Computed values

ZnGeP₂(110) deposited on polar orthorhombic ZrO₂(110) by r2SCAN+rVV10 => work of separation 1.39 J/m2, shortest film–substrate distance 1.84 angstrom, interfacial dipole shift 1.95 eV
monoclinic CsHF [C2/m], -1.5% strain applied along the [100] axis by HSE06 => calculated E_gap 7.26 eV
La3Cu3Sb4 [I-43d], interstitial Cu by DD-RSH-CAM => transition level ε(0/+) measured from the VBM 0.32 eV, transition level ε(0/+) measured down from the CBM 0.00 eV
orthorhombic scandium iridium chromium oxide (Sc₂IrCrO₈) [Cmmm] by LDA (remark: doubtful: it includes the strain energy of another functional's geometry) => E_f -2.46 eV per atom